First-principles data

Q: What does r2SCAN+rVV10 give for body-centered cubic W (110) covered by MnAs (10-10)?
A: The work of separation is 3.17 J/m², the shortest distance across is 2.50 Å and the contact potential is -0.0652 eV.

Task: estimate the r2SCAN+rVV10 result for ZrRu (100) covered by Bi4Se3 (0001).
Answer: work of separation 2.85 J/m², shortest distance across 2.61 Å and contact potential 0.858 eV

Q: What does r2SCAN+rVV10 give for Cu (111) covered by NbTe2 (20-1)?
A: The work of separation is 1.29 J/m², the shortest distance across is 2.55 Å and the contact potential is 0.17 eV.

Q: What does r2SCAN+rVV10 give for LaOCl (001) covered by InSe (0001) [P-6m2]?
A: The work of separation is 0.189 J/m², the shortest distance across is 3.49 Å and the interface dipole is -0.0180 eV.

Q: What does r2SCAN+rVV10 give for Co(0001) on MgGa2O4(001) (spinel structure) (remark: this method failed a lab check: a work of adhesion's change between two substrates)?
A: The work of separation is 1.03 J/m², the work of adhesion (at most twice the metal's surface energy) is 1.03 J/m² and the contact angle is 127 degrees.

Q: What does r2SCAN+rVV10 give for cubic CdS (110) covered by MoSe2 (0001)?
A: The work of separation is 0.267 J/m², the shortest distance across is 3.39 Å and the interface dipole is -0.227 eV.

Task: estimate the r2SCAN+rVV10 result for cubic CsPbBr3 (100) covered by MgO (100).
Answer: work of separation 0.393 J/m², shortest distance across 2.99 Å and interface dipole 0.183 eV

Q: What does r2SCAN+rVV10 give for SrNb2O6 (011) covered by InTaO4 (11-1)?
A: The work of separation is 0.87 J/m², the shortest distance across is 2.13 Å and the interface dipole is 1.59 eV.